kagome-staircase Ni3O8V2 by r²SCAN+U => vib. free energy (50 K) 73 meV atom⁻¹, vib. free energy (100 K) 72 meV atom⁻¹, vib. free energy (200 K) 65 meV atom⁻¹, vib. free energy (298 K) 51 meV atom⁻¹, vib. free energy (600 K) -27 meV atom⁻¹, vib. free energy (1000 K) -185 meV atom⁻¹
FNb3O7 (Cm, monoclinic) by r2SCAN => vib. free energy (50 K) 71 meV atom⁻¹, vib. free energy (100 K) 69 meV atom⁻¹, vib. free energy (200 K) 61 meV atom⁻¹, vib. free energy (298 K) 46 meV atom⁻¹, vib. free energy (600 K) -36 meV atom⁻¹, vib. free energy (1000 K) -200 meV atom⁻¹
Cd2TeSe (P3m1) by r²SCAN+rVV10 => vib. free energy (50 K) 18 meV atom⁻¹, vib. free energy (100 K) 10 meV atom⁻¹, vib. free energy (200 K) -20 meV atom⁻¹, vib. free energy (298 K) -63 meV atom⁻¹, vib. free energy (600 K) -236 meV atom⁻¹, vib. free energy (1000 K) -527 meV atom⁻¹
Na2AgSb (Cmcm) by r²SCAN+rVV10 => vib. free energy (50 K) 20 meV atom⁻¹, vib. free energy (100 K) 13 meV atom⁻¹, vib. free energy (200 K) -14 meV atom⁻¹, vib. free energy (298 K) -53 meV atom⁻¹, vib. free energy (600 K) -217 meV atom⁻¹, vib. free energy (1000 K) -494 meV atom⁻¹
Rb3NpO4(OH)2·3H2O (C2/c, monoclinic) by r2SCAN => vib. free energy (50 K) 150 meV atom⁻¹, vib. free energy (100 K) 147 meV atom⁻¹, vib. free energy (200 K) 135 meV atom⁻¹, vib. free energy (298 K) 116 meV atom⁻¹, vib. free energy (600 K) 30 meV atom⁻¹, vib. free energy (1000 K) -129 meV atom⁻¹
AlMoO9P2 (P4/ncc, tetragonal) by r²SCAN+U => vib. free energy (50 K) 96 meV atom⁻¹, vib. free energy (100 K) 95 meV atom⁻¹, vib. free energy (200 K) 87 meV atom⁻¹, vib. free energy (298 K) 73 meV atom⁻¹, vib. free energy (600 K) 0.0 meV atom⁻¹, vib. free energy (1000 K) -147 meV atom⁻¹
C6H12Li2O12S2 (P-1, triclinic) by r²SCAN+rVV10 => vib. free energy (50 K) 181 meV atom⁻¹, vib. free energy (100 K) 180 meV atom⁻¹, vib. free energy (200 K) 175 meV atom⁻¹, vib. free energy (298 K) 165 meV atom⁻¹, vib. free energy (600 K) 111 meV atom⁻¹, vib. free energy (1000 K) -3 meV atom⁻¹
LaInPO (R-3m) by r2SCAN => vib. free energy (50 K) 39 meV atom⁻¹, vib. free energy (100 K) 36 meV atom⁻¹, vib. free energy (200 K) 19 meV atom⁻¹, vib. free energy (298 K) -7 meV atom⁻¹, vib. free energy (600 K) -129 meV atom⁻¹, vib. free energy (1000 K) -350 meV atom⁻¹